| formula | space group | method | result |
|---|---|---|---|
| tetragonal Ca₂MgRh₄P₃ | P4̄m2, No. 115 | DFT (r2SCAN) | electric field gradient Vzz at Ca 1.65 ×10²¹ V/m²; EFG asymmetry (Ca) 0.15; modulus of the calcium nuclear quadrupole coupling e²Qq/h 1.63 MHz; highest Ca NQR frequency 0.348 MHz; electric field gradient Vzz at Mg -0.21 ×10²¹ V/m²; EFG asymmetry (Mg) 0.00 |
| K2NaPuBr6 | P21/c | r²SCAN+U | electric field gradient Vzz at K -0.72 ×10²¹ V/m²; EFG asymmetry (K) 0.64; modulus of the potassium nuclear quadrupole coupling e²Qq/h 1.05 MHz; highest K NQR frequency 0.557 MHz; electric field gradient Vzz at Na 0.11 ×10²¹ V/m²; EFG asymmetry (Na) 0.40 |
| orthorhombic YSc₅Mg₆ | Immm, No. 71 | DFT (r2SCAN) | electric field gradient Vzz at Y -0.63 ×10²¹ V/m²; EFG asymmetry (Y) 0.40 |
| orthorhombic La₃FeO₇ | Cmcm, No. 63 | r²SCAN+U | electric field gradient Vzz at Fe 5.47 ×10²¹ V/m²; EFG asymmetry (Fe) 0.28 |